Computed values

With GGA-PBEsol, we obtain for In2GaAlO6 (R3, rhombohedral) a cell volume (hexagonal axes, 30 atoms) of 326.7 Å³.
Calculations on L12 PtPd3 with MS-B86bl yield a conventional cell volume (4 atoms) of 58.93 Å³ and a volume per atom of 14.73 Å³.
With WC, we obtain for paraelectric LiNbO3 a unit cell volume (hexagonal axes) of 321.0 Å³ and a number of atoms in the cell of 30.
Calculations on IrCo4 (C2/m, monoclinic) with SevenNet-l3i5 (machine-learned potential) yield a unit-cell volume of 116.7 Å³ and a number of atoms in the cell of 10.
Calculations on SbAs3O6 (R3c, rhombohedral) with r²SCAN yield a unit cell volume (hexagonal axes, Z = 6) of 963.0 Å³ and a volume per atom of 16.05 Å³.
Calculations on V3W5 (P4/mmm, tetragonal) with GGA-PBEsol yield a volume of the unit cell of 116.6 Å³ and a number of formula units Z of 1.
With r²SCAN, we obtain for ZrSi2C3 (P3m1) a unit-cell volume (12 atoms) of 147.5 Å³.
Calculations on LaMgGa (Pnma, orthorhombic) with r²SCAN yield a unit cell volume of 306.6 Å³ and a number of atoms in the cell of 12.